We ran r²SCAN on monoclinic Ba2 Cu2 O10 Pt1 Sr1 Y2 (space group C2/m) and found that its shear elastic modulus is 53 GPa and its elastic modulus (E) is 139 GPa.

When cubic Cr4 Se8 Sn1 (space group F-43m) is calculated with r²SCAN, the shear elastic modulus is 24.1 GPa, the elastic modulus (E) is 62.6 GPa, the Poisson's ratio σ is 0.30, the crystallographic density D_x is 5.23 g cm⁻³, the bulk modulus under hydrostatic loading is 51.3 GPa and the A_U is 0.47.

We ran r²SCAN on orthorhombic C1 Dy1 Fe2 Si1 (space group Cmcm) and found that its shear elastic modulus is 84.4 GPa, its elastic modulus (E) is 212 GPa, its Poisson's ratio σ is 0.26, its crystallographic density D_x is 7.73 g cm⁻³, its bulk modulus under hydrostatic loading is 144 GPa and its A_U is 0.54.

We ran r²SCAN on orthorhombic Ga1 La1 Y1 (space group Pnma) and found that its shear elastic modulus is 22.3 GPa, its elastic modulus (E) is 58.5 GPa, its Poisson's ratio σ is 0.31, its crystallographic density D_x is 5.66 g cm⁻³, its bulk modulus under hydrostatic loading is 50.7 GPa and its A_U is 0.69.

When V2Ir3Al (space group P4/mmm) is calculated with r²SCAN, the shear elastic modulus is 141 GPa, the elastic modulus (E) is 358 GPa, the Poisson's ratio σ is 0.27, the crystallographic density D_x is 14.3 g cm⁻³, the bulk modulus under hydrostatic loading is 262 GPa and the A_U is 0.39.

We ran r²SCAN on Mg5MnSe6 (space group C2/m) and found that its shear elastic modulus is 45.3 GPa, its elastic modulus (E) is 111 GPa, its Poisson's ratio σ is 0.22, its crystallographic density D_x is 4.40 g cm⁻³, its bulk modulus under hydrostatic loading is 67.2 GPa and its A_U is 0.00.

We ran r²SCAN on orthorhombic Fe1 Ir1 Ru1 Ta1 (space group Pmmm) and found that its shear elastic modulus is 103 GPa, its elastic modulus (E) is 272 GPa, its Poisson's ratio σ is 0.32, its crystallographic density D_x is 15.3 g cm⁻³, its bulk modulus under hydrostatic loading is 245 GPa and its A_U is 1.7.

When ZrPdCuAl (space group P63mc) is calculated with r²SCAN, the shear elastic modulus is 59.3 GPa, the elastic modulus (E) is 157 GPa, the Poisson's ratio σ is 0.32, the crystallographic density D_x is 7.35 g cm⁻³, the bulk modulus under hydrostatic loading is 145 GPa and the A_U is 0.12.

We ran r²SCAN+rVV10 on monoclinic Ba2 Se6 Y3 (space group C2/m) and found that its shear elastic modulus is 28.9 GPa, its elastic modulus (E) is 72.6 GPa, its Poisson's ratio σ is 0.25, its crystallographic density D_x is 5.01 g cm⁻³, its bulk modulus under hydrostatic loading is 49.4 GPa and its A_U is 1.0.

We ran r²SCAN on monoclinic tungsten trioxide (space group P2_1/c) and found that its shear elastic modulus is 48.3 GPa, its elastic modulus (E) is 108 GPa, its Poisson's ratio σ is 0.12, its crystallographic density D_x is 7.25 g cm⁻³, its bulk modulus under hydrostatic loading is 39.3 GPa and its A_U is 0.98. Measurements on WO3 (triclinic, P-1) find a density of 7.27 g/cm³ (calculated from X-ray cell, X-ray powder diffraction).

We ran r²SCAN on Pr3Pd7As4 (space group C2/m) and found that its shear elastic modulus is 42 GPa and its elastic modulus (E) is 114 GPa.

When orthorhombic Sc5 Sn1 (space group Cmcm) is calculated with r²SCAN, the shear elastic modulus is 36 GPa and the elastic modulus (E) is 91 GPa.